{"formula": "Ba2ScRuO6", "sg": "Fm-3m", "xc": "DFT-r2SCAN", "first-order pressure coefficient of the electronic gap [meV/GPa]": -10.0, "calculated band-gap deformation potential dE_g/d ln V [eV]": 1.60, "calculated derivative of the smallest direct gap with respect to ln V [eV]": 1.36, "log-log slope of magnetic moment versus volume": 0.18, "bulk modulus of elasticity [GPa]": 161}